Computed values

formula, space group, theory, result
CdEu2As2, "Cmc21, orthorhombic", r2SCAN+rVV10, net moment 2.8 μB/atom
InCuTi, "P63/mmc, hexagonal", hybrid DFT (HSE06), lowest optical phonon at the zone centre (negative if imaginary) 73.97 cm⁻¹
HfMgSc14, "P4/mmm, tetragonal", DFT (r2SCAN), states at Fermi level with spin-orbit coupling 1.11 per eV per atom; cohesive energy with spin-orbit coupling 3.92 eV/atom
Pd2CuF6, "P42/mnm, tetragonal", DFT (r2SCAN), energy above hull 24 meV/atom; cohesive energy 3.46 eV/atom; density 5.54 g/cm³